Computed values

crystal; symmetry; functional; spin magnetization μ₀M [T]
RuTiV2; F-43m, #216; r2SCAN+SOC; 0.34